First-principles data

Hf2ZrAl6 (P6/mmm)
functional: DFT (PBEsol)
cell volume V (Z = 1): 156.6 Å³